Simulation summary

rubidium sodium sulfide (RbNaS) in P4/nmm, No. 129, electron transport by r2SCAN + SOC -> maximum S²σ/τ at 300 K 2.3 ×10¹⁰ W/(m K² s), maximum S²σ/τ at 600 K 6.3 ×10¹⁰ W/(m K² s), maximum S²σ/τ at 900 K 11 ×10¹⁰ W/(m K² s)
(100)-oriented vanadium(III) oxide surface in C2/m, No. 12, 5.0 Å thick by HSEsol -> electronic density of states near the Fermi level (within about 0.2 eV) 0.246 states/eV per atom
Ta-Re-Be compound TaRe<sub>3</sub>Be<sub>8</sub> in P3m1, No. 156 by r2SCAN -> average partial charge on tantalum by Bader partitioning 0.87 e, average partial charge on rhenium by Bader partitioning -3.03 e
Sr2Mg3Zn6 in Cmmm by r2SCAN -> V<sub>zz</sub> at the Sr nucleus -0.76 ×10²¹ V/m², electric field gradient asymmetry η at the strontium nucleus 0.48, magnitude of C<sub>Q</sub>(Sr) 5.60 MHz, highest Sr NQR frequency 0.916 MHz